Computed values

Formula & Symmetry & Case & Theory & Remark & Result \\
\hline
Ca$_{3}$RuC$_{4}$ & C2/m & - & DFT (r2SCAN) & - & Re(ε) at 633 nm 11; imaginary dielectric function ε$_{2}$(633 nm) 9.5 \\
Li$_{4}$FeWTe$_{2}$O$_{12}$ & P1 & - & r2SCAN+U & - & magnetization M 0.00 μ_B/atom \\
Rb$_{2}$K$_{4}$Au$_{2}$O & I4/mmm & - & DFT (r2SCAN) & - & formation energy per atom -0.49 eV atom⁻¹ \\
Ba2LaCu2TaO8 & P4/mmm & - & DFT (r2SCAN) & without LO-TO splitting & top zone-centre optical mode 689 cm⁻¹ \\
amorphous Al$_{0.71}$P$_{0.29}$O$_{1.79}$ & - & - & r2SCAN+rVV10 & a learned potential made the glass & ρ 2.86 g/cm3 \\
MgSc$_{2}$SiN$_{4}$ & I$\bar{4}$2m & on the lattice of MgGa2SiN4 & DFT (r2SCAN) & - & lowest optical phonon frequency at Γ (imaginary shown as negative) 249.9 cm⁻¹; average high-frequency dielectric constant 5.365; directionally averaged long-wavelength refractive index 2.316; n$_{e}$ − n$_{o}$ 0.049 \\
Sb2AsTe & R-3m & - & r2SCAN+rVV10 & - & unscreened plasma energy of the conduction electrons 9.50 eV; Q$_{LSP}$ (−ε′/ε″) at 633 nm 2.9; opaque-surface solar absorptance α$_{sol}$ 9 %; daylight transmittance of a 10 nm film 18 %; average interband dielectric loss factor ε″ over the 800–2500 nm band 59 \\
Y$_{2}$Au$_{2}$Bi & P4/mbm & - & r2SCAN+rVV10 & - & ρλ product along the least favorable axis 31.7 ×10⁻¹⁶ Ω m² \\
Ba$_{4}$P$_{2}$O & Cmce & - & r2SCAN+rVV10 & has imaginary modes & maximum imaginary frequency in the phonon spectrum (given as negative) -16 cm⁻¹; maximum phonon frequency 397 cm⁻¹ \\
rhombohedral BaCN$_{2}$(41$\bar{5}$0) surface & - & terminated by N over BaC (out of BaCN), half a plane of N, Ba, C, N (out of BaCN), BaC and N, from the bulk band edges & hybrid DFT (HSE06) & - & valence band maximum below the vacuum level 4.76 eV \\
Zr$_{3}$NbFe$_{8}$ & R3m & - & DFT (r2SCAN) & - & μ$_{0M}$ 0.97 T; degree of spin polarisation at the Fermi energy 13 % \\
PN$_{2}$F$_{5}$ & P1 & at 1.5 GPa & rVV10 & doubtful & lattice parameter a 4.509 Å; length of lattice vector b 4.771 Å; cell parameter along the c axis 5.332 Å; volumetric strain -11.88 % \\
Ir$_{3}$Ni$_{4}$ & I4/mmm & neutral iridium vacancy defect (Vac$_\text{Ir}$) (next to 8 Ir and 4 Ni), 35-atom cell & DFT-PBEsol & doubtful: the average over energy may be far from the value at the Fermi level itself, and can even change the other way & DOS within ~0.4 eV of E$_{F}$ 1.583 states/eV per atom \\
KCeNpS$_{4}$ & Imma & - & r2SCAN+rVV10 & - & N(E$_{F}$) with SOC 0.84 per eV per atom \\
Sc$_{3}$Au$_{4}$In & P4/mmm & - & DFT (r2SCAN) & - & ρλ product along the least favorable axis 13.1 ×10⁻¹⁶ Ω m² \\
Sc$_{3}$In$_{2}$GaN$_{6}$ & P2/m & - & DFT (r2SCAN) & - & V/N 11.6 Å3/atom \\